Calculated properties

Task: estimate the r²SCAN+rVV10 result for C4H7ON (P-1, No. 2).
Answer: rate of change of the band gap with pressure -16.6 meV/GPa, calculated dE_g/d ln V 0.20 eV and K 12.3 GPa

Task: estimate the DFT-r2SCAN result for Ca2MgO3 (Immm, No. 71).
Answer: G 87.0 GPa, elastic modulus 212 GPa, Poisson's ratio ν 0.22, density 3.42 g/cm3, K 127 GPa and A_U 0.03

Task: estimate the DFT-HSE06 result for LiW6CCl18 (P1, No. 1).
Answer: maximum magnitude of the atomic-sphere moment μ(W) 0.99 μB

Q: What does MS0 give for the RbLiHgF6 (11-20) surface (P312, No. 149) (thickness t = 10.8 Å)?
A: The surface ionization potential (IP) is 8.0 eV.